1. monoclinic Sr3CePu2N6 (C2/m): r2SCAN meta-GGA DOS effective mass md* of the conduction band 2.2 m₀, Nc at 300 K 8.4e+19 cm^-3, separation between the lowest conduction band and the next one of the same spin 0.03 eV, ΔE from CBM to opposite-spin CBM 0.25 eV, hole eff. mass 1.3 m₀, mdh* 1.6 m₀
2. orthorhombic K2AsH (Cmcm): r²SCAN+rVV10 DOS effective mass md* of the conduction band 0.30 m₀, Nc at 300 K 4.2e+18 cm^-3, energy separation to the next conduction band 0.56 eV, hole eff. mass 3.5 m₀, mdh* 6.2 m₀, valence-band effective DOS at 300 K 3.9e+20 cm^-3
3. trigonal RbInGa2Cl8 (P-3): r²SCAN+rVV10 DOS effective mass md* of the conduction band 0.56 m₀, Nc at 300 K 1e+19 cm^-3, energy separation to the next conduction band 0.65 eV, hole eff. mass 3.4 m₀, mdh* 7.0 m₀, valence-band effective DOS at 300 K 4.6e+20 cm^-3
4. monoclinic Li3CoFeO5 (C2/m): r²SCAN+U DOS effective mass md* of the conduction band 4.6 m₀, Nc at 300 K 2.5e+20 cm^-3, separation between the lowest conduction band and the next one of the same spin 0.17 eV, hole eff. mass 11 m₀, mdh* 9.6 m₀, valence-band effective DOS at 300 K 7.4e+20 cm^-3
5. triclinic C14H12O2S2 (P-1): r²SCAN+rVV10 DOS effective mass md* of the conduction band 6.9 m₀, Nc at 300 K 4.5e+20 cm^-3, energy separation to the next conduction band 0.03 eV, hole eff. mass 8.9 m₀, mdh* 8.2 m₀, valence-band effective DOS at 300 K 5.9e+20 cm^-3
6. monoclinic Ba6PtS5 (C2/m): r²SCAN+rVV10 DOS effective mass md* of the conduction band 3.2 m₀, Nc at 300 K 1.5e+20 cm^-3, energy separation to the next conduction band 0.16 eV, hole eff. mass 2.0 m₀, mdh* 9.8 m₀, valence-band effective DOS at 300 K 7.7e+20 cm^-3
7. triclinic TlCoFe2Br8 (P1): r²SCAN+U+rVV10 DOS effective mass md* of the conduction band 8.8 m₀, Nc at 300 K 6.5e+20 cm^-3, separation between the lowest conduction band and the next one of the same spin 0.06 eV, ΔE from CBM to opposite-spin CBM 0.99 eV, hole eff. mass 8.3 m₀, mdh* 5.0 m₀
8. KH2AsO4 (I-42d): r2SCAN meta-GGA DOS effective mass md* of the conduction band 0.54 m₀, Nc at 300 K 9.9e+18 cm^-3, energy separation to the next conduction band 2.35 eV, hole eff. mass 27 m₀, mdh* 35 m₀, valence-band effective DOS at 300 K 5.3e+21 cm^-3
9. monoclinic Sr2SnO2Se2 (C2/m): r2SCAN meta-GGA DOS effective mass md* of the conduction band 1.5 m₀, Nc at 300 K 4.5e+19 cm^-3, energy separation to the next conduction band 1.94 eV, hole eff. mass 0.97 m₀, mdh* 3.0 m₀, valence-band effective DOS at 300 K 1.3e+20 cm^-3
10. triclinic C8H20F6N4O6PRh2 (P-1): r²SCAN+rVV10 DOS effective mass md* of the conduction band 10 m₀, Nc at 300 K 8.1e+20 cm^-3, separation between the lowest conduction band and the next one of the same spin 2.06 eV, ΔE from CBM to opposite-spin CBM 1.88 eV, hole eff. mass 19 m₀, mdh* 12 m₀
11. K3AsS3 (P213): r²SCAN+rVV10 DOS effective mass md* of the conduction band 20 m₀, Nc at 300 K 2.2e+21 cm^-3, energy separation to the next conduction band 0.00 eV, hole eff. mass 13 m₀, mdh* 16 m₀, valence-band effective DOS at 300 K 1.5e+21 cm^-3
12. AgAuAl2O4 (P-6m2): r2SCAN meta-GGA DOS effective mass md* of the conduction band 0.71 m₀, Nc at 300 K 1.5e+19 cm^-3, energy separation to the next conduction band 1.52 eV, hole eff. mass 0.73 m₀, mdh* 3.9 m₀, valence-band effective DOS at 300 K 1.9e+20 cm^-3
13. tetragonal YCu2O4 (I41/a): r2SCAN meta-GGA DOS effective mass md* of the conduction band 1.6 m₀, Nc at 300 K 5e+19 cm^-3, separation between the lowest conduction band and the next one of the same spin 0.49 eV, hole eff. mass 5.3 m₀, mdh* 7.7 m₀, valence-band effective DOS at 300 K 5.3e+20 cm^-3
14. monoclinic Cs3AlO3 (P21/c): r2SCAN meta-GGA DOS effective mass md* of the conduction band 0.49 m₀, Nc at 300 K 8.7e+18 cm^-3, energy separation to the next conduction band 0.60 eV, hole eff. mass 13 m₀, mdh* 16 m₀, valence-band effective DOS at 300 K 1.6e+21 cm^-3
15. triclinic SrMgFe(PO4)2 (P-1): r²SCAN+U DOS effective mass md* of the conduction band 18 m₀, Nc at 300 K 2e+21 cm^-3, separation between the lowest conduction band and the next one of the same spin 0.00 eV, mdh* 23 m₀, valence-band effective DOS at 300 K 2.7e+21 cm^-3, ΔE to next VB (same spin) 0.31 eV
16. orthorhombic Ba5In2As6 (Pbam): r²SCAN+rVV10 DOS effective mass md* of the conduction band 0.73 m₀, Nc at 300 K 1.6e+19 cm^-3, energy separation to the next conduction band 0.00 eV, hole eff. mass 0.62 m₀, mdh* 1.6 m₀, valence-band effective DOS at 300 K 5.1e+19 cm^-3
17. BaAgSF (P4/nmm): r2SCAN meta-GGA DOS effective mass md* of the conduction band 0.43 m₀, Nc at 300 K 7.1e+18 cm^-3, energy separation to the next conduction band 1.26 eV, hole eff. mass 1.2 m₀, mdh* 3.5 m₀, valence-band effective DOS at 300 K 1.6e+20 cm^-3
18. orthorhombic C9H12N4S2 (Fdd2): r²SCAN+rVV10 DOS effective mass md* of the conduction band 4.2 m₀, Nc at 300 K 2.2e+20 cm^-3, energy separation to the next conduction band 0.00 eV, hole eff. mass 2.2 m₀, mdh* 2.3 m₀, valence-band effective DOS at 300 K 8.9e+19 cm^-3
19. trigonal LiAgPdF6 (P-31c): r2SCAN meta-GGA DOS effective mass md* of the conduction band 14 m₀, Nc at 300 K 1.4e+21 cm^-3, energy separation to the next conduction band 0.00 eV, hole eff. mass 3.4 m₀, mdh* 13 m₀, valence-band effective DOS at 300 K 1.2e+21 cm^-3
20. monoclinic Ca3UN4 (P2/c): r2SCAN meta-GGA DOS effective mass md* of the conduction band 3.7 m₀, Nc at 300 K 1.8e+20 cm^-3, energy separation to the next conduction band 0.29 eV, hole eff. mass 8.1 m₀, mdh* 11 m₀, valence-band effective DOS at 300 K 9.6e+20 cm^-3
21. MnAl2I6Br2 (C2/m): r²SCAN+U+rVV10 DOS effective mass md* of the conduction band 2.1 m₀, Nc at 300 K 7.7e+19 cm^-3, separation between the lowest conduction band and the next one of the same spin 0.07 eV, hole eff. mass 1.8 m₀, mdh* 1.7 m₀, valence-band effective DOS at 300 K 5.8e+19 cm^-3
22. monoclinic LiErO2: r2SCAN meta-GGA DOS effective mass md* of the conduction band 0.47 m₀, Nc at 300 K 8e+18 cm^-3, energy separation to the next conduction band 1.16 eV, hole eff. mass 1.6 m₀, mdh* 5.5 m₀, valence-band effective DOS at 300 K 3.2e+20 cm^-3
23. trigonal ordered Mg0.2Zn0.8Se (P3m1): r2SCAN meta-GGA DOS effective mass md* of the conduction band 0.15 m₀, Nc at 300 K 1.4e+18 cm^-3, energy separation to the next conduction band 0.26 eV, hole eff. mass 1.2 m₀, mdh* 1.6 m₀, valence-band effective DOS at 300 K 5.2e+19 cm^-3
24. orthorhombic ordered FrBr0.8Cl0.2 (Immm): r²SCAN+rVV10 DOS effective mass md* of the conduction band 0.34 m₀, Nc at 300 K 5e+18 cm^-3, energy separation to the next conduction band 1.03 eV, hole eff. mass 2.4 m₀, mdh* 8.1 m₀, valence-band effective DOS at 300 K 5.7e+20 cm^-3
25. monoclinic K3AgCo2F9 (C2/m): r²SCAN+U DOS effective mass md* of the conduction band 1.3 m₀, Nc at 300 K 3.9e+19 cm^-3, separation between the lowest conduction band and the next one of the same spin 3.41 eV, hole eff. mass 12 m₀, mdh* 9.6 m₀, valence-band effective DOS at 300 K 7.4e+20 cm^-3
26. monoclinic K3Mg2SbO6 (C2/m): r2SCAN meta-GGA DOS effective mass md* of the conduction band 0.43 m₀, Nc at 300 K 7.1e+18 cm^-3, energy separation to the next conduction band 2.47 eV, hole eff. mass 3.7 m₀, mdh* 5.6 m₀, valence-band effective DOS at 300 K 3.3e+20 cm^-3
27. monoclinic Bi2(O2)F6 (P21/c): r2SCAN meta-GGA DOS effective mass md* of the conduction band 17 m₀, Nc at 300 K 1.7e+21 cm^-3, separation between the lowest conduction band and the next one of the same spin 0.00 eV, hole eff. mass 4.2 m₀, mdh* 3.2 m₀, valence-band effective DOS at 300 K 1.4e+20 cm^-3
28. triclinic C16H11ClN2O4 (P-1): r²SCAN+rVV10 DOS effective mass md* of the conduction band 15 m₀, Nc at 300 K 1.4e+21 cm^-3, energy separation to the next conduction band 0.01 eV, hole eff. mass 9.4 m₀, mdh* 9.1 m₀, valence-band effective DOS at 300 K 6.9e+20 cm^-3
29. C8H6ClNO (P21/c): r²SCAN+rVV10 DOS effective mass md* of the conduction band 4.5 m₀, Nc at 300 K 2.4e+20 cm^-3, energy separation to the next conduction band 0.00 eV, hole eff. mass 4.3 m₀, mdh* 5.4 m₀, valence-band effective DOS at 300 K 3.2e+20 cm^-3
30. KLiBaZnF6 (F-43m): r2SCAN meta-GGA DOS effective mass md* of the conduction band 0.59 m₀, Nc at 300 K 1.1e+19 cm^-3, energy separation to the next conduction band 1.03 eV, hole eff. mass 3.4 m₀, mdh* 14 m₀, valence-band effective DOS at 300 K 1.4e+21 cm^-3
31. C13H15ClN2O4 (P-1): r²SCAN+rVV10 DOS effective mass md* of the conduction band 3.5 m₀, Nc at 300 K 1.7e+20 cm^-3, energy separation to the next conduction band 0.26 eV, hole eff. mass 5.0 m₀, mdh* 5.9 m₀, valence-band effective DOS at 300 K 3.6e+20 cm^-3
32. monoclinic Zn(BF4)2 (C2/c): r²SCAN+rVV10 DOS effective mass md* of the conduction band 0.85 m₀, Nc at 300 K 2e+19 cm^-3, energy separation to the next conduction band 1.44 eV, hole eff. mass 9.4 m₀, mdh* 8.5 m₀, valence-band effective DOS at 300 K 6.2e+20 cm^-3